r²SCAN predicts that Ba2YIrO6 (Fm-3m) has an average interband ε2 from 800 to 2500 nm of 0.3, a mean absorption cross section per unit volume of a small sphere in water at wavelengths from 700 to 1350 nm of 1.1 μm² per μm³ and a mean absorption cross section per unit volume of a small sphere in water at wavelengths from 400 to 700 nm of 9.4 μm² per μm³. r²SCAN predicts that B1 NbC has an average interband ε2 from 800 to 2500 nm of 14.4, a mean absorption cross section per unit volume of a small sphere in water at wavelengths from 700 to 1350 nm of 6.5 μm² per μm³ and a mean absorption cross section per unit volume of a small sphere in water at wavelengths from 400 to 700 nm of 19.4 μm² per μm³. r²SCAN gives YRu2Si2 (I4/mmm) an average interband ε2 from 800 to 2500 nm of 22.1, a mean absorption cross section per unit volume of a small sphere in water at wavelengths from 700 to 1350 nm of 8.4 μm² per μm³ and a mean absorption cross section per unit volume of a small sphere in water at wavelengths from 400 to 700 nm of 18.0 μm² per μm³.